PET-MAD-S 1.6 (machine-learned potential) run on cubic Ag3Pt (Pm-3m) finished: volume = 16.7 Å3/atom